compound	case	theory	O adsorption energy (RPBE) [eV]
alpha-WC	(10-10) facet	RPBE	-1.25